Formula & Symmetry & System & Theory & Remark & Result & experimental value \\
\hline
Na2Er2B2TeO10 & P2_1/c, monoclinic & at T = 600 K & r2SCAN & - & median mean free path of heat-carrying phonons 15 nm; median group velocity vg of the heat carriers 2.7 km s⁻¹; median τ of heat-carrying phonons 4.2 ps & - \\
Hf2Ge & I4/mcm, tetragonal & - & r2SCAN & - & Eliashberg coupling constant λ 0.31; relative contribution of the three lowest phonon branches to λ 16 %; critical temperature for superconductivity 0.00 K; Tc^aniso 0.00 K; Sommerfeld constant γ including the electron-phonon factor (1 + λ) 3.9 mJ/(K² mol of formula units); spin-summed Fermi-level DOS 0.42 per eV per atom & - \\
CuMg2GaS4 & I-42m, tetragonal & nitrogen atom occupying a sulfur lattice site & HSE06 & further charges may be stable & (0/-1) CTL above the VBM 0.79 eV; (0/-1) CTL below the CBM 2.16 eV & - \\
YBiS & P4/nmm, tetragonal & - & r2SCAN+rVV10 & - & absorption cross section per unit volume of a small sphere in water from 400 to 700 nm 35 μm²/μm³; absorption cross section per unit volume of a small sphere in water from 700 to 1350 nm 1.1 μm²/μm³ & - \\
CsRbCd2P2 & P4mm, tetragonal & +0.8% biaxial strain parallel to (001) & r2SCAN & - & wavenumber of the lowest-lying optical phonon at the Brillouin zone centre (negative if imaginary) 60.29 cm-1 & - \\
GaSF & Pnnm, orthorhombic & - & r2SCAN+rVV10 shifted to the HSE06 gap & - & n (E ∥ a, λ = 589 nm) 2.09; RI at 589 nm (along b) 1.98; real part of the refractive index for E ∥ c at 589 nm 2.22 & - \\
Ag4Al4S5O3 & P1, triclinic & - & DD-RSH-CAM & - & calculated band gap 2.80 eV & - \\
Li3CuNp2Se6 & C2/m, monoclinic & - & r2SCAN & - & magnetic moment per atom 0.00 μ_B/atom & - \\
RbIn2AcI6 & R3 & - & r2SCAN+rVV10 & - & ΔE_hull 96 meV per atom; cohesive energy of the solid 3.08 eV per atom; volumetric mass density 4.42 g/cm³; spin-orbit-corrected formation energy per atom -1.191 eV per atom & - \\
ScCoNiAl & F-43m & - & r2SCAN+SOC & - & orbital moment of Co for c-axis magnetisation 0.043 Bohr magnetons; orbital moment of Ni for c-axis magnetisation 0.017 Bohr magnetons; Co orbital magnetic moment (spin quantization axis along a) 0.044 Bohr magnetons; Ni orbital magnetic moment (spin quantization axis along a) 0.006 Bohr magnetons & - \\
SrCaCu3 & Cmcm, orthorhombic & - & r2SCAN & - & formation enthalpy -0.06 eV per atom & - \\
magnesium titanate perovskite & Pnma, orthorhombic & - & optB88-vdW & - & calculated lowest direct band-gap energy E_dir 2.458 eV & MgTiO3 (R-3): band gap 3.7 eV (298 K) \\